First-principles data

r2SCAN+rVV10 run on cesium indium chloride Cs2In2Cl5 (Imma) finished: volume = 34 Å³/atom